First-principles data

crystal  space group  functional  result
LaCm4N5  I4, tetragonal  DFT (r2SCAN)  energy above hull 17 meV/atom; cohesive energy 5.85 eV/atom; states at Fermi level 0.03 per eV per atom; unenhanced Sommerfeld coefficient 0.08 ×10⁻⁴ k_B/K per atom; density 11.99 g/cm³; net moment 28 μB per formula unit
SrCr4Se8  R-3m  r2SCAN+rVV10  energy above hull 42 meV/atom; cohesive energy 3.93 eV/atom; states at Fermi level 0.41 per eV per atom; unenhanced Sommerfeld coefficient 12.5 mJ/(mol K²); density 4.79 g/cm³
Al5Ge3  Cmcm, orthorhombic  a learned potential, harmonic, at constant volume, without any electrons' part, on a structure that the potential relaxed and DFT didn't  harmonic heat capacity at 298 K by a learned potential 184.0 J/(mol K)
InBaGeF  P4/nmm, tetragonal  r2SCAN+rVV10  isochoric heat capacity (50 K) 39.2 J/(mol K); isochoric heat capacity (100 K) 71.6 J/(mol K); isochoric heat capacity (200 K) 90.8 J/(mol K); isochoric heat capacity (298 K) 95.6 J/(mol K); isochoric heat capacity (600 K) 98.8 J/(mol K); isochoric heat capacity (1000 K) 99.2 J/(mol K)
SmNi2Si2  I4/mmm  DFT (r2SCAN)  energy above hull 0.0 meV/atom; states at Fermi level 0.60 per eV per atom; unenhanced Sommerfeld coefficient 7.10 mJ/(mol K²); density 7.06 g/cm³
RuZrBa3O7  I4mm, tetragonal  DFT (r2SCAN)  energy above hull 22 meV/atom; cohesive energy 5.98 eV/atom; states at Fermi level 0.14 per eV per atom; unenhanced Sommerfeld coefficient 4.0 mJ/(mol K²); density 6.50 g/cm³
InZnSr2  P4/mmm, tetragonal  DFT (r2SCAN)  energy above hull 38 meV/atom; cohesive energy 2.22 eV/atom; states at Fermi level 0.40 per eV per atom; unenhanced Sommerfeld coefficient 3.80 mJ/(mol K²); density 4.66 g/cm³
TlPd4Sb2As  Imm2, orthorhombic  DFT (r2SCAN)  energy above hull 12 meV/atom; cohesive energy 3.68 eV/atom; states at Fermi level 0.39 per eV per atom; unenhanced Sommerfeld coefficient 7.28 mJ/(mol K²); density 9.92 g/cm³; formation energy with spin-orbit coupling -0.367 eV/atom